DFT results

1. (001)-oriented BiIn₂Sb surface (I4̄2d): r2SCAN+rVV10 surface energy γ 0.57 J/m2
2. Ga3VO7 (R3m), (02-21) surface: DFT-r2SCAN (remark: may be polar) surface energy γ 1.21 J/m2
3. (331)-oriented Be₂CuNi surface (Fm3̄m), without spin polarization: DFT-r2SCAN surface energy γ 2.32 J/m2
4. (101)-oriented CuTiZr surface (I4mm): DFT-r2SCAN surface energy γ 2.12 J/m2